monoclinic TiZrGeSi3 (C2, No. 5) by PBEsol+DMFT => electronic heat capacity coefficient γ 5.442 mJ/(mol K²)
rhombohedral Ga2Zn2Pt2Mg (R-3m, No. 166) by r2SCAN => energy above hull 23 meV/atom, cohesive energy 3.68 eV/atom, states at Fermi level 0.21 per eV per atom, unenhanced Sommerfeld coefficient 3.50 mJ/(mol K²), density 10.23 g/cm³, formation energy with spin-orbit coupling -0.566 eV/atom
orthorhombic MgBa4Si2N6 (Fddd, No. 70) by r2SCAN => vibrational entropy (50 K) 38 J/(mol K), vibrational entropy (100 K) 108 J/(mol K), vibrational entropy (200 K) 224 J/(mol K), vibrational entropy (298 K) 315 J/(mol K), vibrational entropy (600 K) 510 J/(mol K), vibrational entropy (1000 K) 667 J/(mol K)
Sc2V2O7 (C2/m) by PBEsol+DMFT => electronic heat capacity coefficient γ 135.7 mJ/(mol K²)